Simulation summary

hybrid DFT (HSE06) gives the (001) surface of NbBr4 (space group C2/m) (ending in 2 Br over Br, from the bulk band edges) a surface electron affinity of 5.15 eV.

hybrid DFT (HSE06) gives a NASICON-type AgTi₂(PO₄)₃(112̄0) slab (terminated by 4 O, with P and 2 P beneath, from the bulk band edges) a surface ionization energy of 10.02 eV.

r²SCAN+rVV10 gives C₉H₁₁AlN₂ (space group C2/m) an electrons per atom (filled shells, N 2p) of 3.4, a band centre from the valence band top (filled shells, N 2p) of -5.31 eV, an electrons per atom (filled shells, H 1s) of 0.7, a band centre from the valence band top (filled shells, H 1s) of -5.76 eV, an electrons per atom (filled shells, Al 3p) of 1.1 and a band centre from the valence band top (filled shells, Al 3p) of -4.25 eV.

DFT (r2SCAN) predicts that NbWMo₄ (space group C2/m) has a nearest neighbours (Mo–Mo) of 2.70 Å, a nearest neighbours (W–Mo) of 2.74 Å and a nearest neighbours (Nb–Mo) of 2.76 Å.

hybrid DFT (HSE06) gives GaAsO4 (space group C2221) (on the lattice of GaPO4) a mean distance to the nearest neighbour of 1.701 Å and a mean distance from the As site to its 4 nearest neighbours of 1.675 Å.

DFT (r2SCAN) predicts that MnTi₂Te₄ (space group C2/m) has a nearest neighbours (Ti–Te) of 2.74 Å and a nearest neighbours (Mn–Te) of 2.82 Å.

DFT (r2SCAN) predicts that ZrPt6Cu5 (space group Cmmm) has a plasma frequency of 5.21 eV, a rms Fermi velocity of 6.44 ×10⁵ m/s, a resistivity times mean free path of 12.1 ×10⁻¹⁶ Ω m², a lowest plasma frequency of 4.63 eV, a highest plasma frequency of 5.62 eV and a resistivity times mean free path along best axis of 10.4 ×10⁻¹⁶ Ω m².

r²SCAN+rVV10 gives TlCuAsBr₆ (space group C2) a net moment of 0.00 μB per atom.

DFT (r2SCAN) predicts that Ta₁₈IrGe₁₁ (space group C2) (nonmagnetic calculation) has a volume of 16.5 Å³ per atom.

r²SCAN+U predicts that FeV(PO₄)₂(OH)₂ (space group P1̄) has an energy above hull of 33 meV/atom and a density of 3.37 g/cm³.

r²SCAN+rVV10 predicts that RuC₄O₄F₆ (space group P1̄) has an other spins edge below the valence band top of 0.44 eV and an other spins edge above the conduction band bottom of 0.96 eV.

In the lab, CuFeS2 (I-42d) shows a formation enthalpy of -45.5 kcal/mol, or -0.493 eV/atom (298 K). RPBE predicts that CuFeS2 (space group I-42d) has an energy of formation of -0.34 eV per atom.